{"formula": "intermetallic WMo", "sg": "Fd-3m, cubic", "xc": "PBEsol + spin-orbit coupling", "λ": 0.32, "percentage of the electron-phonon coupling constant λ from the three lowest branches [%]": 23, "Tc [K]": 0.00, "anisotropic Tc [K]": 0.00, "electronic heat capacity coefficient renormalised by electron-phonon coupling [mJ/(K² mol of formula units)]": 2.8, "spin-summed Fermi-level DOS [per eV per atom]": 0.45}
{"formula": "In2SiTe", "sg": "I-42d, tetragonal", "xc": "HSE06 + spin-orbit coupling", "conductivity-to-relaxation-time ratio (undoped, a direction, 600 K) [×10¹⁸ per Ω m s]": 0.00017, "conductivity-to-relaxation-time ratio (undoped, a direction, 900 K) [×10¹⁸ per Ω m s]": 0.0086, "conductivity-to-relaxation-time ratio (undoped, c direction, 600 K) [×10¹⁸ per Ω m s]": 0.00015, "conductivity-to-relaxation-time ratio (undoped, c direction, 900 K) [×10¹⁸ per Ω m s]": 0.0077}